Computed values

Crystal; Symmetry; Method; S11 + S12 at 0 K [1/TPa]; Elastic compliance constant s13 at T = 0 K [1/TPa]; Elastic compliance constant s33 at T = 0 K [1/TPa]
CoNb3S6; P6322; r2SCAN; 3.99; -1.03; 8.57